DFT results

When Sr5CaTe6 (space group C2/m, monoclinic) is calculated with r2SCAN+rVV10 and r2SCAN, the Frohlich coupling strength for holes is 1.59, the hole polaron binding energy is 35 meV, the m* (hole polaron) is 0.82 m₀ and the average ħω_LO is 22 meV.
We ran r2SCAN meta-GGA on orthorhombic Nd2TiO5 and found that its Frohlich coupling strength for holes is 4.40, its hole polaron binding energy is 320 meV and its average ħω_LO is 69 meV.
When HfI4 (space group C2/c, monoclinic) is calculated with r2SCAN+rVV10 and r2SCAN, the Frohlich coupling strength for holes is 2.56, the hole polaron binding energy is 45 meV, the m* (hole polaron) is 3.5 m₀ and the average ħω_LO is 17 meV.